Simulation summary

* Pb2InBr4Cl (I4/mcm): r2SCAN+rVV10 cell volume V (32 atoms) 950.7 Å³, volume per atom 29.71 Å³
* Fe2ZnGa4 (I4/mmm, no. 139): r²SCAN cell volume V (14 atoms) 206.6 Å³
* MgSc4InC2 (P-6m2, no. 187): r²SCAN cell volume V (Z = 1) 152.5 Å³, volume per atom 19.06 Å³
* Bi2Pd (Fm-3m, no. 225): PET-MAD-S 1.6 (machine-learned potential) cell volume V (Z = 4) 322.3 Å³